Simulation summary

Formula, Space group, Functional, Remark, Result
defect chalcopyrite cadmium gallium telluride, -, DFT-PBEsol, -, cell volume 439.3 Å³; number of formula units Z 2
Mg₃IrGa₃Ge₂, No. 189, rVV10, -, cell volume (Z = 1) 168.4 Å³
cupric selenite, No. 11, r2SCAN+rVV10, -, cell volume 137.2 Å³; number of formula units Z 2
distrontium germanide, No. 225, DFT-r2SCAN, -, cell volume (12 atoms) 447.0 Å³
GaGe₂As, No. 160, r2SCAN+D4, -, cell volume (hexagonal axes) 271.4 Å³; number of atoms in the cell 12
sodium tellurate(VI), No. 12, DFT-r2SCAN, -, cell volume (Z = 2) 183.5 Å³
NaAlSe2, P-3m1, DFT-HSE06, -, cell volume 83.76 Å³; number of atoms in the cell 4
Cr₁₂FeSi₂₆, No. 87, DFT-r2SCAN, -, cell volume 906.4 Å³; number of atoms in the cell 78; volume per atom 11.62 Å³
ScCu₂, No. 139, DFT (LDA), -, cell volume (6 atoms) 84.48 Å³
BaPbO3, Imma, DFT-r2SCAN, -, cell volume (20 atoms) 315.8 Å³
Ta₂WB₅, No. 63, DFT-PBE, -, cell volume 305.0 Å³; number of atoms in the cell 32; volume per atom 9.530 Å³
FePt₂Pd, No. 123, r2SCAN-L, not the ground state, cell volume 59.10 Å³; number of atoms in the cell 4; volume per atom 14.78 Å³
Cs4Pb3P4S15, P1, DFT-r2SCAN, -, cell volume (26 atoms) 788.6 Å³
Y3GeTe2, P-3m1, r2SCAN+SOC, -, cell volume 169.9 Å³; number of atoms in the cell 6
Bi₂Sb₂Ga₂Te₉, No. 12, r2SCAN+rVV10, -, cell volume 963.8 Å³; number of atoms in the cell 30; volume per atom 32.13 Å³
Ca₂La₂Ru, No. 123, mBEEF, -, cell volume 178.7 Å³; number of formula units Z 1
CsAgF₅, No. 46, r2SCAN+rVV10, -, cell volume 507.9 Å³; number of atoms in the cell 28
MnFe5Ni2, Pmmm, MACE-MPA-0 (machine-learned potential), -, cell volume (Z = 1) 94.30 Å³; volume per atom 11.79 Å³
MgZrRuAg, No. 99, DFT-PBEsol, -, cell volume (4 atoms) 70.18 Å³
palladium(II) diphosphate, No. 15, DFT-r2SCAN, -, cell volume (Z = 4) 557.5 Å³
HfGe, No. 62, SevenNet-l3i5 (machine-learned potential), -, cell volume (Z = 4) 147.4 Å³
zinc thioindate, No. 74, r2SCAN+rVV10, -, cell volume 600.9 Å³; number of atoms in the cell 28
magnesium silicon diphosphide, No. 156, PET-OMat-S (machine-learned potential), -, cell volume 86.49 Å³; number of formula units Z 1
Hf₂SiO, No. 194, PET-OMat-S (machine-learned potential), -, cell volume 117.3 Å³; number of atoms in the cell 8